Crystal; Space group; Theory; Result
CsCl-type ScAl; -; r²SCAN; "energy above the ground-state hull 7 meV atom⁻¹; cohesive energy per atom 4.28 eV/atom; DOS at the Fermi level 0.36 per eV per atom; bare electronic specific heat coefficient γ 1.70 mJ/(mol K²); crystallographic density Dx 3.12 g/cm3"
Y2IrPd; P4/mmm; r²SCAN; "energy above the ground-state hull 29 meV atom⁻¹; cohesive energy per atom 5.76 eV/atom; DOS at the Fermi level 0.63 per eV per atom; bare electronic specific heat coefficient γ 5.96 mJ/(mol K²); crystallographic density Dx 9.55 g/cm3; DFT+SOC formation energy -0.880 eV/atom"
Mn2FeF8; I-42m; r²SCAN+U; "energy above the ground-state hull 66 meV atom⁻¹; DOS at the Fermi level 0.15 per eV per atom; bare electronic specific heat coefficient γ 3.8 mJ/(mol K²); crystallographic density Dx 4.27 g/cm3"
ZnSn2Sb2; C2; PET-MAD, harmonic, at constant volume, on a structure that the potential relaxed and DFT didn't; harmonic phonon heat capacity at 298 K calculated with a machine-learned potential 120.0 J/(mol K)
PaIrPd2; P4/mmm; r²SCAN; "energy above the ground-state hull 0.0 meV atom⁻¹; cohesive energy per atom 6.27 eV/atom; DOS at the Fermi level 0.21 per eV per atom; bare electronic specific heat coefficient γ 1.96 mJ/(mol K²); crystallographic density Dx 15.35 g/cm3; DFT+SOC formation energy -0.872 eV/atom"
EuMnRhGe2; I-4m2; r²SCAN; "energy above the ground-state hull 27 meV atom⁻¹; cohesive energy per atom 4.43 eV/atom; DOS at the Fermi level 0.74 per eV per atom; bare electronic specific heat coefficient γ 8.70 mJ/(mol K²); crystallographic density Dx 8.19 g/cm3"
Sc2Fe3Co; R-3m; r²SCAN, harmonic; "ratio of the frequencies just above and just below the lowest phonon gap in r2SCAN (1 for a gapless spectrum) 1; r2SCAN zero-point vibrational energy 39.1 meV atom⁻¹; harmonic vibrational entropy at 298 K from r2SCAN 159.6 J/(mol K)"
Y3PdGa3Si2; P-62m; r²SCAN; "energy above the ground-state hull 84 meV atom⁻¹; cohesive energy per atom 4.61 eV/atom; DOS at the Fermi level 0.37 per eV per atom; bare electronic specific heat coefficient γ 7.92 mJ/(mol K²); crystallographic density Dx 6.11 g/cm3"
Sc2PdGa3; Fmmm; r²SCAN; "energy above the ground-state hull 47 meV atom⁻¹; cohesive energy per atom 4.21 eV/atom; DOS at the Fermi level 0.57 per eV per atom; bare electronic specific heat coefficient γ 8.04 mJ/(mol K²); crystallographic density Dx 6.42 g/cm3"
PdHg; P213; r²SCAN, harmonic; "ratio of the frequencies just above and just below the lowest phonon gap in r2SCAN (1 for a gapless spectrum) 1.11; r2SCAN zero-point vibrational energy 17.3 meV atom⁻¹; harmonic vibrational entropy at 298 K from r2SCAN 97.0 J/(mol K)"
NiAgCu3; Cm; PBEsol+DMFT; Sommerfeld constant 9.750 mJ/(mol K²)
TiMnPt14; P4/mmm; r²SCAN; "energy above the ground-state hull 33 meV atom⁻¹; cohesive energy per atom 5.84 eV/atom; DOS at the Fermi level 1.11 per eV per atom; bare electronic specific heat coefficient γ 41.8 mJ/(mol K²); crystallographic density Dx 19.42 g/cm3; DFT+SOC formation energy -0.363 eV/atom"